Calculated properties

| compound | space group | system | functional | result |
|---|---|---|---|---|
| Al4Sr9Ba3O16F4 | P422, no. 89 | temperature: 600 K | r²SCAN | lattice thermal conductivity along the a axis within a single 100 nm grain 1.2 W m-1 K-1; b-axis κph within one 100 nm crystallite 1.2 W m-1 K-1; c-axis lattice thermal conductivity of a single 100 nm grain 1.1 W m-1 K-1 |
| AlCuPd | Cmcm, no. 63 | - | r²SCAN | 44 component of the elastic stiffness tensor in Voigt notation 62.8 GPa; 55 component of the elastic stiffness tensor in Voigt notation 109 GPa; 66 component of the elastic stiffness tensor in Voigt notation 85.5 GPa |
| NiAl(110) on YAlO3(100) | - | - | r2SCAN+rVV10 with HSE06 band edges | ΦBn 3.13 eV |
| YScCr2Si2C | Cm | - | r²SCAN | Fermi-level density of states 0.37 per eV per atom |